First-principles data

compound, symmetry, functional, result
matlockite-type CeOCl, -, LDA, total magnetic moment 0.99 μB/formula unit
ZrMo2O8, C2/c, r²SCANh, net magnetic moment 0.00 μB/formula unit